First-principles data

* La8CO4N3 [R-3m, no. 166]: r2SCAN meta-GGA ρλ product along the least favorable axis 18.0 ×10⁻¹⁶ Ω m²
* MgTiPd2Cu2Al2 [P-4m2, no. 115]: r2SCAN meta-GGA ρλ product along the least favorable axis 16.0 ×10⁻¹⁶ Ω m²
* SnBiAsS [Pmm2]: r2SCAN+rVV10 ρλ product along the least favorable axis 333 ×10⁻¹⁶ Ω m²
* La4Zn3In [R-3m, no. 166]: r2SCAN meta-GGA ρλ product along the least favorable axis 19.6 ×10⁻¹⁶ Ω m²
* LaYbS3 [Cmcm]: r2SCAN meta-GGA ρλ product along the least favorable axis 860 ×10⁻¹⁶ Ω m²
* La3Pd2CuIn3 [P-62m, no. 189]: r2SCAN meta-GGA ρλ product along the least favorable axis 32.7 ×10⁻¹⁶ Ω m²
* SrFe2B6 [Immm]: r2SCAN meta-GGA ρλ product along the least favorable axis 41.6 ×10⁻¹⁶ Ω m²
* La11Au4Al9 [Cmmm, no. 65]: r2SCAN meta-GGA ρλ product along the least favorable axis 60.4 ×10⁻¹⁶ Ω m²